formula, space group, system, theory, remark, result
In2Sc6BO, "Fm-3m, #225", -, r²SCAN, -, mean Sc Bader volume 12.4 Å³; mean In Bader volume 40.2 Å³; mean B Bader volume 20.3 Å³; mean O Bader volume 13.0 Å³
LuAuO2, P63/mmc, -, SevenNet-l3i5 (machine-learned potential), -, mean atomic volume 15.9 Å^3/atom
ZnIr3, "P4/mmm, #123", -, rev-vdW-DF2, -, density of states within about 0.2 eV of the Fermi energy 0.711 states/eV per atom; mean Fermi velocity ⟨vF⟩ 4.980 10⁵ m/s
(10-10) HfK2H6 surface, "P-62m, #189", d_slab = 16.3 Å, HSE06, -, surface IP 4.49 eV
Li4CuAt5, R3m, -, HSE06, -, computed bandgap energy 2.47 eV
Rh5Mn4Mg, "P4/mmm, #123", -, r²SCAN, -, N_3d(EF) of Mn in states/(eV·Mn atom) 0.53; N_4d(EF) of Rh in states/(eV·Rh atom) 0.78
largely disordered Ba3Ru on amorphous ZrO2 with 7 O/nm² between them, -, -, r2SCAN with HSE06 band edges, a learned potential made the glass; doubtful, hole barrier height 4.265 eV
C11H20Cl2GeN2, "Cc, #9", -, r2SCAN+rVV10, -, distance between the nearest hydrogen and carbon atoms 1.09 Å; distance between the nearest nitrogen and carbon atoms 1.35 Å; nearest-neighbour spacing d(C–C) 1.37 Å; distance between the nearest germanium and carbon atoms 2.09 Å; distance between the nearest germanium and chlorine atoms 2.31 Å
C11b Pd2Hf, -, -, r²SCAN, -, EFG tensor eigenvalue Vzz for Hf 4.03 ×10²¹ V/m²; (Vxx − Vyy)/Vzz at the Hf site 0.00; Hf quadrupolar coupling magnitude 328 MHz; highest Hf NQR frequency 70.4 MHz; EFG tensor eigenvalue Vzz for Pd -9.73 ×10²¹ V/m²; (Vxx − Vyy)/Vzz at the Pd site 0.00
IrRhLaGe2, "I-4m2, #119", -, r²SCAN, -, position of the reflectivity dip 520 nm; dip reflectance 42 %
Sn2AuRh2, "P4/mbm, #127", -, r²SCAN, -, EFG tensor eigenvalue Vzz for Rh 2.80 ×10²¹ V/m²; EFG tensor eigenvalue Vzz for Sn -16.8 ×10²¹ V/m²; (Vxx − Vyy)/Vzz at the Sn site 0.58
Zn2HgBeTe4, "R3m, #160", -, BEEF-vdW, -, Voigt–Reuss–Hill shear modulus 18.96 GPa; Hill-averaged Young's modulus 49.11 GPa; single-crystal elastic constant C11 65.73 GPa; single-crystal elastic constant C12 25.57 GPa; single-crystal elastic constant C13 23.93 GPa
Rb2NaCmF6, I4/m, -, r²SCAN, -, Rb 4p orbital occupancy per atom 6.0; occupied Rb 4p band center relative to the valence band maximum -9.56 eV; Cm 6d orbital occupancy per atom 1.0; occupied Cm 6d band center relative to the VBM -3.86 eV; Cm 5f orbital occupancy per atom 7.1; occupied Cm 5f band center relative to the VBM -0.42 eV
PtMg11Sr, "C2/m, #12", -, r²SCAN, -, stiffness coefficient c44 38.6 GPa; stiffness coefficient c55 23.0 GPa; stiffness coefficient c66 11.9 GPa; stiffness coefficient c15 4.0 GPa; stiffness coefficient c25 -6.3 GPa; stiffness coefficient c35 -2.5 GPa
PtRu, "I4_1/amd, #141", -, WC, -, density of states within about 0.2 eV of the Fermi energy 1.045 states/eV per atom; mean Fermi velocity ⟨vF⟩ 4.617 10⁵ m/s
Zr2Ni6Ga, P-3m1, -, r²SCAN, -, color coordinate L* 82; a* value -2; b* 5; chroma in the CIE L*a*b* colour space 5